DFT results

According to r2SCAN+rVV10, Sn2TeSe6 (C2/m) has an electron band mass of 0.36 m_0.